Compound	Symmetry	System	Functional	Remark	Result
orthorhombic La2Pt4In3	Cmce, no. 64	-	r2SCAN	-	electrons per atom (filled shells, In 5s) 1.1; band centre from the Fermi level (filled shells, In 5s) -6.28 eV; electrons per atom (filled shells, In 5p) 2.1; band centre from the Fermi level (filled shells, In 5p) -3.34 eV
monoclinic PdTeS	C2/m, no. 12	-	r2SCAN	-	absorption of a small sphere in water (400 to 700 nm) 28 μm²/μm³; absorption of a small sphere in water (700 to 1350 nm) 3.0 μm²/μm³
orthorhombic PbUO2(SeO3)2	Pmc2_1, no. 26	native Pb interstitial, defect formation energy minimized over growth conditions	r2SCAN with HSE06 band edges	further charges may be stable	formation energy with Fermi level in mid gap 1.01 eV
triclinic K2Mn(SO4)2·2H2O(010)	P-1, no. 2	top layer H, then O	r2SCAN+U	-	tensile surface stress averaged over directions 0.2 N/m
monoclinic Zn12W11TeO48	C2, no. 5	-	r2SCANh	-	net magnetic moment 0.00 μB per atom
monoclinic Na2Pb3PuS6	C2/m, no. 12	-	r2SCAN+rVV10	-	volume 24.4 Å³ per atom
monoclinic IrP4	P2_1/c, no. 14	-	r2SCAN	-	nearest neighbours (P–P) 2.21 Å; nearest neighbours (Ir–P) 2.38 Å
KCuPuSeS2	P21/m	-	r2SCAN+rVV10	-	site moments (Cu) -0.07 μB; site moments (Pu) 4.21 μB; site moments (Se) -0.07 μB
triclinic Y6O5F8	P1, no. 1	-	r2SCAN	-	mean Bader basin volume (Y) 12.2 Å³; mean Bader basin volume (O) 14.1 Å³; mean Bader basin volume (F) 13.1 Å³
ZnO	P63mc	Sb migration by the interstitial mechanism, wurtzite, charge +3	r2SCAN	In r2SCAN a form with the displaced host atom further from the guest, or the host further rearranged, lies up to 0.3 eV below the lowest compact form	migration barrier (within the (0 0 1) plane) 0.95 eV; upper bound on the migration barrier (in all three dimensions) 1.10 eV
1T-Gd2CCl2	P-3m1	at 300 K	r2SCAN+rVV10	-	frequency below which heat is carried in 100 nm grains (50%) 69 cm-1; frequency below which heat is carried in 100 nm grains (90%) 178 cm-1
NbRh3(100) (Pm-3m)/CaF2(111) (Fm-3m) contact, lattice match 3	-	-	r2SCAN+rVV10 with HSE06 band edges	this method failed a lab check: a barrier's change between two metals on one substrate	electron barrier 2.77 eV; hole barrier 6.73 eV
C15 NdPt2(331)	-	top layer a half layer of Pt, then Nd	r2SCAN	-	tensile surface stress averaged over directions 1.7 N/m
monoclinic Sr2P7Cl	C2/c, no. 15	-	r2SCAN+rVV10	-	energy above hull 2 meV/atom; cohesive energy 3.93 eV/atom; density 2.93 g/cm³
orthorhombic Cu2ZnSiSe4	-	-	r2SCAN	-	highest polar longitudinal frequency 425 cm-1
SrLaMnRuO6	Pc	-	r2SCAN+U shifted to the HSE06 gap	-	computed onset above band gap 0.02 eV; onset of direct absorption at 10 per μm 1.19 eV; direct absorption at 589 nm 9.6 per μm; efficiency of an ideal solar cell 0.5 μm thick by direct absorption 30.2 %
L12 ScAl3	Pm-3m	(100) surface, ending in ScAl over 2 Al	r2SCAN	-	work function 3.70 eV
monolayer MoSi2N4 stacked on monolayer MoSSe	-	-	HSE06 with r2SCAN's spin-orbit shift	-	computed lower sheet's gap 1.938 eV; computed upper sheet's gap 2.396 eV
Os(0001) on MgO(001) (rock salt structure)	-	-	r2SCAN+rVV10	this method failed a lab check: a work of adhesion's change between two substrates	work of separation 0.73 J/m²; work of adhesion (at most twice the metal's surface energy) 0.73 J/m²; contact angle 143 degrees
SrCa2Ga2	C2/m	-	r2SCAN	-	plasma frequency 2.48 eV; rms Fermi velocity 3.66 ×10⁵ m/s; resistivity times mean free path 31.5 ×10⁻¹⁶ Ω m²; lowest plasma frequency 2.25 eV; highest plasma frequency 2.83 eV; resistivity times mean free path along best axis 24.3 ×10⁻¹⁶ Ω m²
hexagonal PtO2	P6_3mc, no. 186	F-for-O substitution, 2a position with (x, y, z) = (0, 0, 0.11)	DD-RSH-CAM	-	transition level above valence band (+1/0) 1.64 eV; transition level below conduction band (+1/0) 1.94 eV
monoclinic Rh2As2SeS	P2_1, no. 4	-	r2SCAN	doubtful	hole mass (harmonic mean over directions) 0.392 m_e
monoclinic NbP4O12	C2/c, no. 15	-	r2SCAN	-	mean Bader basin volume (Nb) 10.5 Å³; mean Bader basin volume (P) 2.9 Å³; mean Bader basin volume (O) 16.3 Å³
tetragonal TiTaO4	I-4m2, no. 119	under biaxial strain of -0.8% in the (001) plane	PBEsol	-	density of states within about 0.2 eV of the Fermi level 0.684 states/eV per atom; spin polarisation near the Fermi level 84.00 %; largest spin moment on one atom 0.597 μB; energy relative to the unstrained cell 1.508 meV/atom; mean in-plane stress, positive in tension -2.129 GPa